Computed values

Calculations on rhombohedral YGaS₂ in #160 with an independent-particle absorption spectrum (r2SCAN, shifted to HSE06's gap) yield an electronic permittivity by independent particles of 7.19, a long-wave birefringence by independent particles of 0.116, a long-wave refractive index by independent particles of 2.68, a spread of the onset of absorption between polarisations of 0.08 eV and a calculated height of the onset of absorption above the band gap of 1.10 eV. With an independent-particle absorption spectrum (r2SCAN+rVV10, shifted to HSE06's gap), we obtain for monoclinic KTiPSe₅ in #12 an electronic permittivity by independent particles of 7.05, a long-wave birefringence by independent particles of 0.326, a long-wave refractive index by independent particles of 2.66, a spread of the onset of absorption between polarisations of 0.18 eV and a calculated height of the onset of absorption above the band gap of 0.14 eV. With r2SCAN+rVV10 with independent particles and r2SCAN+rVV10's gap, we obtain for KSnAs in P63mc an electronic permittivity by independent particles of 9.69 and a spread of the onset of absorption between polarisations of 0.65 eV. With r2SCAN+rVV10 with independent particles and HSE06's gap, we obtain for monoclinic LiBeCl₃ in #12 (gap: HSE06, wavelength: 589, thickness: 500) an electronic permittivity by independent particles of 2.90.